Simulation summary

| formula | space group | system | functional | energy relative to the unstrained cell [meV/atom] | mean in-plane stress, positive in tension [GPa] |
|---|---|---|---|---|---|
| Ca4N2ClI | R-3m | +2.4% equibiaxial strain in (11-20), other strain components zero | r²SCAN+D4 | 10.17 | 3.101 |